Computed values

Formula, Symmetry, System, Theory, Volume [Å³ per atom]
SnGeSTe, Pm, -0.5% biaxial strain in the (100) plane, DFT-PBEsol, 27
Ba3NpS6, R-3c, -, r²SCAN+rVV10, 30
V2MoAu, P4/mmm, -, HSEsol, 14
Mg2Zn2SSe3, Fmm2, 3:3 superlattice, DFT (r2SCAN), 24